Formula, Space group, Method, Result
tetragonal Fe-Ru-Ir compound FeRuIr2, P4/mmm, DFT (r2SCAN), electric field gradient (EFG) Vzz at iron nuclei -2.30 ×10²¹ V/m²; EFG asymmetry parameter η at the Fe site 0.00; electric field gradient (EFG) Vzz at ruthenium nuclei -2.22 ×10²¹ V/m²; EFG asymmetry parameter η at the Ru site 0.00; magnitude of e²qQ/h at the Ru site 24.7 MHz; max. NQR freq. (Ru) 7.41 MHz
tetragonal Y-Cu-In compound YCuIn2, I4/mmm, DFT (r2SCAN), electric field gradient (EFG) Vzz at yttrium nuclei 1.46 ×10²¹ V/m²; EFG asymmetry parameter η at the Y site 0.00; electric field gradient (EFG) Vzz at copper nuclei 0.04 ×10²¹ V/m²; EFG asymmetry parameter η at the Cu site 0.00; magnitude of e²qQ/h at the Cu site 0.222 MHz; max. NQR freq. (Cu) 0.111 MHz
orthorhombic Mg2SbO2(AsO4), Cmcm, DFT (r2SCAN), electric field gradient (EFG) Vzz at magnesium nuclei 0.97 ×10²¹ V/m²; EFG asymmetry parameter η at the Mg site 0.93; magnitude of e²qQ/h at the Mg site 4.64 MHz; max. NQR freq. (Mg) 1.24 MHz; electric field gradient (EFG) Vzz at antimony nuclei -28.8 ×10²¹ V/m²; EFG asymmetry parameter η at the Sb site 0.20
rhombohedral Y5CN4, R-3m, DFT (r2SCAN), electric field gradient (EFG) Vzz at carbon nuclei -2.73 ×10²¹ V/m²; EFG asymmetry parameter η at the C site 0.00
monoclinic lithium cerium zirconium selenide (Li3Ce2ZrSe6), C2/m, DFT (r2SCAN), electric field gradient (EFG) Vzz at zirconium nuclei 5.03 ×10²¹ V/m²; EFG asymmetry parameter η at the Zr site 0.53; magnitude of e²qQ/h at the Zr site 21.4 MHz; max. NQR freq. (Zr) 6.12 MHz
tetragonal barium lanthanum copper oxide (BaLa2CuO5), I4cm, r2SCAN+U, electric field gradient (EFG) Vzz at barium nuclei -5.90 ×10²¹ V/m²; EFG asymmetry parameter η at the Ba site 0.00; magnitude of e²qQ/h at the Ba site 33.7 MHz; max. NQR freq. (Ba) 16.8 MHz; electric field gradient (EFG) Vzz at lanthanum nuclei 8.47 ×10²¹ V/m²; EFG asymmetry parameter η at the La site 0.26
CaAsSe3, P21/c, r2SCAN+rVV10, electric field gradient (EFG) Vzz at calcium nuclei -1.46 ×10²¹ V/m²; EFG asymmetry parameter η at the Ca site 0.86; magnitude of e²qQ/h at the Ca site 1.44 MHz; max. NQR freq. (Ca) 0.283 MHz; electric field gradient (EFG) Vzz at arsenic nuclei -0.65 ×10²¹ V/m²; EFG asymmetry parameter η at the As site 0.99
La2MgAl3, P63/mmc, DFT (r2SCAN), electric field gradient (EFG) Vzz at lanthanum nuclei 14.9 ×10²¹ V/m²; EFG asymmetry parameter η at the La site 0.00; magnitude of e²qQ/h at the La site 74.2 MHz; max. NQR freq. (La) 15.9 MHz; electric field gradient (EFG) Vzz at magnesium nuclei 0.25 ×10²¹ V/m²; EFG asymmetry parameter η at the Mg site 0.00
monoclinic AgPbSbS3, P21/c, DFT (r2SCAN), electric field gradient (EFG) Vzz at silver nuclei 11.0 ×10²¹ V/m²; EFG asymmetry parameter η at the Ag site 0.96; electric field gradient (EFG) Vzz at lead nuclei -6.09 ×10²¹ V/m²; EFG asymmetry parameter η at the Pb site 0.59; electric field gradient (EFG) Vzz at antimony nuclei -16.5 ×10²¹ V/m²; EFG asymmetry parameter η at the Sb site 0.41
trigonal thallium bismuth zinc chloride (TlBiZnCl6), P-31c, r2SCAN+rVV10, electric field gradient (EFG) Vzz at zinc nuclei -0.38 ×10²¹ V/m²; EFG asymmetry parameter η at the Zn site 0.00; magnitude of e²qQ/h at the Zn site 1.12 MHz; max. NQR freq. (Zn) 0.336 MHz; electric field gradient (EFG) Vzz at chlorine nuclei -9.00 ×10²¹ V/m²; EFG asymmetry parameter η at the Cl site 0.47
tetragonal Y-In-Sn compound YInSn2, P4/mmm, DFT (r2SCAN), electric field gradient (EFG) Vzz at tin nuclei 17.5 ×10²¹ V/m²; EFG asymmetry parameter η at the Sn site 0.32
hexagonal titanium platinum arsenide (Ti6PtAs2), P-62m, DFT (r2SCAN), electric field gradient (EFG) Vzz at arsenic nuclei 2.22 ×10²¹ V/m²; EFG asymmetry parameter η at the As site 0.00; magnitude of e²qQ/h at the As site 16.7 MHz; max. NQR freq. (As) 8.35 MHz
tetragonal Mg-Zr-Hg compound MgZrHg2, P4/mmm, DFT (r2SCAN), electric field gradient (EFG) Vzz at magnesium nuclei -0.01 ×10²¹ V/m²; electric field gradient (EFG) Vzz at zirconium nuclei 5.19 ×10²¹ V/m²; EFG asymmetry parameter η at the Zr site 0.00; magnitude of e²qQ/h at the Zr site 22.1 MHz; max. NQR freq. (Zr) 6.62 MHz
cubic Y-Mg-Ni compound Y4MgNi, F-43m, DFT (r2SCAN), electric field gradient (EFG) Vzz at magnesium nuclei -0.14 ×10²¹ V/m²; EFG asymmetry parameter η at the Mg site 0.00; magnitude of e²qQ/h at the Mg site 0.666 MHz; max. NQR freq. (Mg) 0.200 MHz; electric field gradient (EFG) Vzz at nickel nuclei 7.48 ×10²¹ V/m²; EFG asymmetry parameter η at the Ni site 0.00
monoclinic C13H10Br2N2, C2/c, r2SCAN+rVV10, electric field gradient (EFG) Vzz at nitrogen nuclei -8.09 ×10²¹ V/m²; EFG asymmetry parameter η at the N site 0.04; magnitude of e²qQ/h at the N site 4.00 MHz; max. NQR freq. (N) 3.04 MHz; electric field gradient (EFG) Vzz at bromine nuclei 75.5 ×10²¹ V/m²; EFG asymmetry parameter η at the Br site 0.08
hexagonal Fe-Ni-Rh compound FeNi6Rh, P-6m2, DFT (r2SCAN), electric field gradient (EFG) Vzz at rhodium nuclei 2.24 ×10²¹ V/m²; EFG asymmetry parameter η at the Rh site 0.00
orthorhombic Ag2GeBr4, Fdd2, r2SCAN+rVV10, electric field gradient (EFG) Vzz at silver nuclei 0.87 ×10²¹ V/m²; EFG asymmetry parameter η at the Ag site 0.56; electric field gradient (EFG) Vzz at germanium nuclei 1.98 ×10²¹ V/m²; EFG asymmetry parameter η at the Ge site 0.58; magnitude of e²qQ/h at the Ge site 9.37 MHz; max. NQR freq. (Ge) 1.52 MHz
orthorhombic barium lutetium indium selenide (Ba2LuInSe5), Cmc21, r2SCAN+rVV10, electric field gradient (EFG) Vzz at lutetium nuclei 5.01 ×10²¹ V/m²; EFG asymmetry parameter η at the Lu site 0.22; magnitude of e²qQ/h at the Lu site 423 MHz; max. NQR freq. (Lu) 90.1 MHz; electric field gradient (EFG) Vzz at indium nuclei 10.3 ×10²¹ V/m²; EFG asymmetry parameter η at the In site 0.85
trigonal hafnium titanium nitride (HfTi3N2), P-3m1, DFT (r2SCAN), electric field gradient (EFG) Vzz at hafnium nuclei -6.06 ×10²¹ V/m²; EFG asymmetry parameter η at the Hf site 0.00; magnitude of e²qQ/h at the Hf site 494 MHz; max. NQR freq. (Hf) 106 MHz; electric field gradient (EFG) Vzz at titanium nuclei -0.85 ×10²¹ V/m²; EFG asymmetry parameter η at the Ti site 0.59
orthorhombic Cd2(SeO3)F2, Pnma, DFT (r2SCAN), electric field gradient (EFG) Vzz at cadmium nuclei 2.57 ×10²¹ V/m²; EFG asymmetry parameter η at the Cd site 0.63; electric field gradient (EFG) Vzz at selenium nuclei -35.5 ×10²¹ V/m²; EFG asymmetry parameter η at the Se site 0.04; electric field gradient (EFG) Vzz at fluorine nuclei -5.75 ×10²¹ V/m²; EFG asymmetry parameter η at the F site 0.41
tetragonal Hf-Mn-Al compound Hf2MnAl, P4/mmm, DFT (r2SCAN), electric field gradient (EFG) Vzz at hafnium nuclei 3.54 ×10²¹ V/m²; EFG asymmetry parameter η at the Hf site 0.00; magnitude of e²qQ/h at the Hf site 289 MHz; max. NQR freq. (Hf) 61.9 MHz; electric field gradient (EFG) Vzz at manganese nuclei 1.89 ×10²¹ V/m²; EFG asymmetry parameter η at the Mn site 0.00
orthorhombic thallium vanadium bromide (Tl2VBr4), Pbam, r2SCAN+U+rVV10, electric field gradient (EFG) Vzz at thallium nuclei -6.87 ×10²¹ V/m²; EFG asymmetry parameter η at the Tl site 0.04; electric field gradient (EFG) Vzz at vanadium nuclei -1.45 ×10²¹ V/m²; EFG asymmetry parameter η at the V site 0.53; magnitude of e²qQ/h at the V site 1.83 MHz; max. NQR freq. (V) 0.380 MHz
Sr2MnPt3Sb4, P-4m2, DFT (r2SCAN), electric field gradient (EFG) Vzz at strontium nuclei 1.47 ×10²¹ V/m²; EFG asymmetry parameter η at the Sr site 0.42; magnitude of e²qQ/h at the Sr site 10.9 MHz; max. NQR freq. (Sr) 1.78 MHz; electric field gradient (EFG) Vzz at manganese nuclei -0.49 ×10²¹ V/m²; EFG asymmetry parameter η at the Mn site 0.00
Ba2EuO4, I4/mmm, DFT (r2SCAN), electric field gradient (EFG) Vzz at barium nuclei -9.24 ×10²¹ V/m²; EFG asymmetry parameter η at the Ba site 0.00; magnitude of e²qQ/h at the Ba site 52.7 MHz; max. NQR freq. (Ba) 26.4 MHz
monoclinic Cs2HgH2Br6, C2/m, r2SCAN+rVV10, electric field gradient (EFG) Vzz at cesium nuclei 3.52 ×10²¹ V/m²; EFG asymmetry parameter η at the Cs site 0.69; magnitude of e²qQ/h at the Cs site 0.292 MHz; max. NQR freq. (Cs) 0.059 MHz; electric field gradient (EFG) Vzz at hydrogen nuclei 1.68 ×10²¹ V/m²; EFG asymmetry parameter η at the H site 0.04
orthorhombic Fe-Ni compound FeNi, Pmmn, DFT (r2SCAN), electric field gradient (EFG) Vzz at iron nuclei 0.52 ×10²¹ V/m²; EFG asymmetry parameter η at the Fe site 0.90; electric field gradient (EFG) Vzz at nickel nuclei 2.70 ×10²¹ V/m²; EFG asymmetry parameter η at the Ni site 0.97; magnitude of e²qQ/h at the Ni site 10.6 MHz; max. NQR freq. (Ni) 6.05 MHz
AuCu3-type UAl3, -, DFT (r2SCAN), electric field gradient (EFG) Vzz at uranium nuclei 0.00 ×10²¹ V/m²; electric field gradient (EFG) Vzz at aluminum nuclei 2.74 ×10²¹ V/m²; EFG asymmetry parameter η at the Al site 0.00; magnitude of e²qQ/h at the Al site 9.72 MHz; max. NQR freq. (Al) 2.92 MHz
InAlP2, P-4m2, DFT (r2SCAN), electric field gradient (EFG) Vzz at indium nuclei -3.10 ×10²¹ V/m²; EFG asymmetry parameter η at the In site 0.00; magnitude of e²qQ/h at the In site 57.9 MHz; max. NQR freq. (In) 9.65 MHz; electric field gradient (EFG) Vzz at aluminum nuclei 0.73 ×10²¹ V/m²; EFG asymmetry parameter η at the Al site 0.00
orthorhombic LuPoBr, Pmmn, r2SCAN+rVV10, electric field gradient (EFG) Vzz at lutetium nuclei 8.04 ×10²¹ V/m²; EFG asymmetry parameter η at the Lu site 0.25; magnitude of e²qQ/h at the Lu site 679 MHz; max. NQR freq. (Lu) 145 MHz; electric field gradient (EFG) Vzz at polonium nuclei 11.1 ×10²¹ V/m²; EFG asymmetry parameter η at the Po site 0.59
cubic neptunium phosphide (Np3P4), I-43d, DFT (r2SCAN), electric field gradient (EFG) Vzz at phosphorus nuclei -0.95 ×10²¹ V/m²; EFG asymmetry parameter η at the P site 0.00
tetragonal magnesium rhodium silicide (MgRh2Si), P4/mmm, DFT (r2SCAN), electric field gradient (EFG) Vzz at magnesium nuclei 0.53 ×10²¹ V/m²; EFG asymmetry parameter η at the Mg site 0.00; magnitude of e²qQ/h at the Mg site 2.54 MHz; max. NQR freq. (Mg) 0.761 MHz; electric field gradient (EFG) Vzz at rhodium nuclei 0.45 ×10²¹ V/m²; EFG asymmetry parameter η at the Rh site 0.00
tetragonal Ni-Zn compound Ni5Zn4, I4/mmm, DFT (r2SCAN), electric field gradient (EFG) Vzz at zinc nuclei 2.54 ×10²¹ V/m²; EFG asymmetry parameter η at the Zn site 0.86; magnitude of e²qQ/h at the Zn site 7.48 MHz; max. NQR freq. (Zn) 2.03 MHz